SnLa₄Si in P2₁/m; r2SCAN meta-GGA; resistivity times mean free path along worst axis: 34.2 ×10⁻¹⁶ Ω m²
Rh₂LaGeSi in I4mm; r2SCAN meta-GGA; resistivity times mean free path along worst axis: 21.8 ×10⁻¹⁶ Ω m²
SnAu₂Mg₂ in P4/mbm; r2SCAN meta-GGA; resistivity times mean free path along worst axis: 13.1 ×10⁻¹⁶ Ω m²
Ga₄V₅ in I4/mmm; r2SCAN meta-GGA; resistivity times mean free path along worst axis: 31.4 ×10⁻¹⁶ Ω m²